Formula & Symmetry & Theory & Remark & Result \\
\hline
TiMn2Ir3 & Cmmm & r²SCAN + SOC & - & Ti orbital moment for magnetization along the b axis 0.008 μ_B; m$_{orb}$(Ti) for M ∥ a 0.006 μ_B \\
Ag2GaAlS4 & I-4 & DFT-r2SCAN & - & G-modulus 20.3 GPa; Young's modulus E 55.4 GPa; lateral contraction ratio ν 0.37; density 4.28 g/cc; bulk modulus under hydrostatic loading 69.0 GPa; elastic anisotropy index Aᵁ 0.69 \\
GaBrF & P$\bar{1}$ & r²SCAN+rVV10 & - & electron effective mass at 8° from [011] 0.43 mₑ; m$_{n}$* at 15° to the bc-plane normal 1.3 mₑ; electron effective mass at 14° from [01$\bar{1}$] 3.4 mₑ \\
Ir$_{2}$K$_{3}$O$_{6}$F$_{3}$ & R$\bar{3}$c & DFT-r2SCAN & - & bulk modulus B$_{0}$ 32 GPa \\
AgZn$_{2}$BaSi & I4mm & DFT-PBEsol & - & electronic density of states near the Fermi level (within about 0.2 eV) 0.398 states/eV per atom; modulus of rigidity (Hill average) 30.64 GPa; aggregate Young's modulus Y (VRH) 79.49 GPa; single-crystal elastic constant C11 114.5 GPa; single-crystal elastic constant C12 27.06 GPa; single-crystal elastic constant C13 53.36 GPa \\
Al$_{2}$Mg$_{3}$Sr & C2/m & DFT-r2SCAN & - & interband ε$_{2}$ at 0.5 eV 54; interband ε$_{2}$ at 0.75 eV 40; interband ε$_{2}$ at 1 eV 35; interband ε$_{2}$ at 1.25 eV 32; interband ε$_{2}$ at 1.5 eV 28; interband ε$_{2}$ at 2 eV 24 \\
SiGe(110) with a Si$_{3}$Ge(112) [diamond structure (110)] overlayer & - & r²SCAN+rVV10 & - & reversible work per unit area to separate the interface into two free surfaces 3.28 J m-2; closest atomic contact across the interface 2.35 Å; dipole at the interface -0.09 eV \\
Ti$_{3}$Sc & Cmcm & DFT-r2SCAN & metallic, and in good metals electrons carry most of the heat & electronic thermal conductivity from the Wiedemann–Franz law at room temperature 15 W m-1 K-1; bulk modulus divided by modulus of rigidity 1.85; longitudinal elastic wave velocity (v$_{l}$) 6.32 km s⁻¹; transverse acoustic velocity 3.54 km s⁻¹; average elastic wave velocity v$_{m}$ 3.94 km s⁻¹; Debye characteristic temperature 441 K; lower limit of lattice thermal conductivity 1.1 W m-1 K-1 \\
WBiSbO$_{6}$ & C2 & DFT-r2SCAN & - & maximum thickness-shear electromechanical coupling coefficient k² 63.0 %; largest effective e$_{31}$ of a substrate-clamped film 2.20 C/m2; largest energy harvesting figure of merit e$_{31}$,f²/ε 11.0 GPa \\
Pm-3m LuMg(100) on Pmn21 Cu2HgSiS4(010) & - & r²SCAN+rVV10 & this method failed a lab check: work of separation & work per unit area to separate the interface into two free surfaces 3.44 J m-2 \\
AgLaOS(001) with a CuInTe$_{2}$(001) overlayer & - & r²SCAN+rVV10 & - & minimum distance across the interface d$_{min}$ 2.66 Å \\
Ti$_{3}$GeO$_{8}$ & Pmmm & DFT-HSE06 & - & theoretical smallest direct gap 3.039 eV \\